When tetragonal Li<sub>2</sub>In<sub>2</sub>SnSi in I-42d is calculated with HSE06 hybrid DFT, the calculated energy gap is 0.41 eV.
When trigonal Ni<sub>9</sub>Fe<sub>4</sub>O<sub>15</sub> in P3 is calculated with r2SCAN+U, the calculated energy gap is 2.06 eV.